Computed values

BaAu2GeSe2S2 (C2)
functional: r²SCAN+rVV10
Vzz(Ba): -6.66 ×10²¹ V/m²
η of the EFG at Ba: 0.72
Ba quadrupolar coupling magnitude: 38.0 MHz
highest zero-field quadrupole resonance frequency of the Ba nuclei: 20.6 MHz
Vzz(Ge): 0.35 ×10²¹ V/m²

BaRuCl6 (C2/c)
functional: r²SCAN+rVV10
Vzz(Ba): -2.43 ×10²¹ V/m²
η of the EFG at Ba: 0.05
Ba quadrupolar coupling magnitude: 13.9 MHz
highest zero-field quadrupole resonance frequency of the Ba nuclei: 6.94 MHz
Vzz(Ru): 16.8 ×10²¹ V/m²
η of the EFG at Ru: 0.09

KAl2(PO4)2F·4H2O (Pba2)
functional: r²SCAN+rVV10
Vzz(K): -2.77 ×10²¹ V/m²
η of the EFG at K: 0.98
K quadrupolar coupling magnitude: 4.04 MHz
highest zero-field quadrupole resonance frequency of the K nuclei: 2.32 MHz
Vzz(Al): 0.53 ×10²¹ V/m²
η of the EFG at Al: 0.61

Li3MnSiO4(CO3) (P21/m)
functional: r²SCAN+U
Vzz(C): 2.94 ×10²¹ V/m²
η of the EFG at C: 0.21

MnCr2Te6 (C2/m)
functional: r²SCAN+rVV10
Vzz(Mn): 0.30 ×10²¹ V/m²
η of the EFG at Mn: 0.46
Mn quadrupolar coupling magnitude: 2.37 MHz
highest zero-field quadrupole resonance frequency of the Mn nuclei: 0.685 MHz
Vzz(Cr): 0.10 ×10²¹ V/m²
η of the EFG at Cr: 0.74

AuAsS4 (P-1)
functional: r²SCAN+rVV10
Vzz(As): -3.85 ×10²¹ V/m²
η of the EFG at As: 0.45
As quadrupolar coupling magnitude: 29.0 MHz
highest zero-field quadrupole resonance frequency of the As nuclei: 15.0 MHz

Cs3RhF7 (P4/mbm)
functional: r2SCAN
Vzz(Rh): -24.1 ×10²¹ V/m²
η of the EFG at Rh: 0.02

HfFeRh4Zn2 (P4/mmm)
functional: r2SCAN
Vzz(Rh): -2.10 ×10²¹ V/m²
η of the EFG at Rh: 0.18

TiIr5Al4 (P4/mmm)
functional: r2SCAN
Vzz(Ti): -0.58 ×10²¹ V/m²
η of the EFG at Ti: 0.00
Ti quadrupolar coupling magnitude: 3.49 MHz
highest zero-field quadrupole resonance frequency of the Ti nuclei: 0.747 MHz

Rh3B2 (R-3c)
functional: r2SCAN
Vzz(Rh): -1.06 ×10²¹ V/m²
η of the EFG at Rh: 0.42
Vzz(B): 0.11 ×10²¹ V/m²
η of the EFG at B: 0.00
B quadrupolar coupling magnitude: 0.106 MHz
highest zero-field quadrupole resonance frequency of the B nuclei: 0.053 MHz

Sc4AlSnN (Cmcm)
functional: r2SCAN
Vzz(Al): -0.36 ×10²¹ V/m²
η of the EFG at Al: 0.04
Al quadrupolar coupling magnitude: 1.28 MHz
highest zero-field quadrupole resonance frequency of the Al nuclei: 0.385 MHz
Vzz(Sn): -3.94 ×10²¹ V/m²
η of the EFG at Sn: 0.08

Mg2RhSi (P63/mmc)
functional: r2SCAN
Vzz(Si): 6.92 ×10²¹ V/m²
η of the EFG at Si: 0.00